Task: estimate the OFR2 result for a neutral Rh vacancy in Nb6MnRh [Pm-3] (32-atom cell, from the pure elements) (remark: doubtful: it includes the strain energy of another functional's geometry).
Answer: formation energy E_f 4.7 eV